Simulation summary

We ran PBEsol+DMFT on Pd [#229] and found that its electronic heat capacity coefficient γ is 3.567 mJ/(mol K²). In the lab, Pd (Fm-3m) shows a Sommerfeld coefficient of 9.42 mJ/(mol K²) (low-temperature calorimetry).
We ran DFT-r2SCAN on ZnBaF₄ [#36] and found that its vibrational entropy (50 K) is 19.2 J/(mol K), its vibrational entropy (100 K) is 57.6 J/(mol K), its vibrational entropy (200 K) is 127.2 J/(mol K), its vibrational entropy (298 K) is 178.2 J/(mol K), its vibrational entropy (600 K) is 276.6 J/(mol K) and its vibrational entropy (1000 K) is 351.6 J/(mol K).
When Mg3Pd7 [C2/m] is calculated with DFT-r2SCAN, the energy above hull is 9 meV/atom, the cohesive energy is 3.91 eV/atom, the states at Fermi level is 0.59 per eV per atom, the unenhanced Sommerfeld coefficient is 13.9 mJ/(mol K²) and the density is 8.89 g/cm³.
We ran DFT-r2SCAN on PtRh₂Co₈ [#12] and found that its energy above hull is 41 meV/atom, its cohesive energy is 4.96 eV/atom, its states at Fermi level is 0.77 per eV per atom, its unenhanced Sommerfeld coefficient is 20.0 mJ/(mol K²), its density is 10.94 g/cm³ and its formation energy with spin-orbit coupling is -0.011 eV/atom.